According to DFT-r2SCAN, zircon lutetium orthovanadate has a sum of the elastic compliance constants s11 and s12 at 0 K of 3.71 1/TPa, an elastic compliance S13 at 0 K of -1.09 1/TPa and an elastic compliance S33 at 0 K of 3.78 1/TPa.